Calculated properties

At the r2SCAN + SOC level, Au3P11 in Cm (remark: The undoped crystal's own electrons and holes change the coefficient by 10 μV/K or more up to 10¹⁸ per cm³ at 900 K, and the second set's often at heavier doping and lower temperature too. Those values hang on the gap, and on giving electrons and holes the same relaxation time. r2SCAN usually makes a gap too narrow. HSE06 gives these bands a gap of 1.06 eV) shows a thermoelectric power of the undoped crystal along its lowest-resistivity direction at 600 K of 296 uV/K, a thermoelectric power of the undoped crystal along its lowest-resistivity direction at 900 K of 212 uV/K, a zero-doping Seebeck coefficient at 600 K in the second most conductive principal direction of 95 uV/K, a zero-doping Seebeck coefficient at 900 K in the second most conductive principal direction of 80 uV/K, a thermopower S at 600 K (undoped, direction of third-highest electrical conductivity) of -106 uV/K and a thermopower S at 900 K (undoped, direction of third-highest electrical conductivity) of -49 uV/K.
At the DFT (PBEsol) level, SrAgCuGe2 in I-4m2, no. 119 (remark: without LO-TO splitting) shows a maximum zone-center phonon frequency (no LO-TO splitting) of 214 cm⁻¹.
At the DFT (r2SCAN) level, LaMgNi2 in P63/mmc shows a real part of the relative permittivity at 633 nm of -3.3 and an imaginary part of the relative permittivity at 633 nm of 21.
At the DFT (r2SCAN) level, Y4GeO8 in Pnma, no. 62 shows a highest infrared-active longitudinal optical mode frequency of 779 cm⁻¹.